Simulation summary

At the r2SCAN level, BFeMnO₄ [Pnma, orthorhombic] shows a heat of formation of -2.1 eV per atom.
At the r2SCAN level, Bi$_2$O$_3$ [Pna2$_1$, no. 33] shows a net spin moment of 0.0 μB/atom.
According to PBEsol+DMFT at 600 K, paramagnetic, CoMg$_2$O$_3$ [Immm, no. 71] (double counting: following, kelvin: 600) has a DMFT band gap in the paramagnetic phase of 4.8 eV, a largest long-time local moment (z component, paramagnetic DMFT) of 2.9 μB and a max. local √⟨m_z²⟩ (DMFT) of 2.90 μB.
According to r2SCAN+rVV10, SrCrF4 [Cmc21] has a mass per unit volume of 4.11 g/cm3 and a cohesive energy of 4.98 eV per atom. In experiments on SrCrF4 (I-4c2), the density is 4.11 g/cm³ (direct density measurement).
According to r2SCAN, SrVO$_6$P [C2, no. 5] has a mass per unit volume of 3.68 g/cm3 and a cohesive energy of 5.75 eV per atom.
According to PBE, L12 Co$_3$V has a net spin moment of 0.0 μB/atom.
According to r2SCAN+rVV10, USbAs [I4/mmm, no. 139] has a heat of formation of -0.7 eV per atom.
According to r2SCAN+rVV10, schafarzikite-type ZnSb$_2$O$_4$ has a mass per unit volume of 5.82 g/cm3, an E$_{hull}$ (compound itself excluded from the hull) of -10 meV atom⁻¹ and a cohesive energy of 4.19 eV per atom.
At the r2SCAN level, BeBaPH [P3m1, no. 156] shows a heat of formation of -0.8 eV per atom.
According to PBE force theorem, Monte Carlo, orthorhombic CoMnSi (transition: Curie) has a Curie temperature from the magnetic force theorem of 575 K.
At the r2SCAN+SOC level, antifluorite Li$_2$Se [Fm-3m, no. 225] (at a pressure of 4 GPa) shows a CBM effective mass of 0.36 m₀.
At the r2SCAN level, CsAu2As [Pnma] shows a mass per unit volume of 7.50 g/cm3, an E$_{hull}$ (compound itself excluded from the hull) of 92 meV atom⁻¹, a cohesive energy of 2.96 eV per atom and a N(E$_F$) of 0.10 per eV per atom.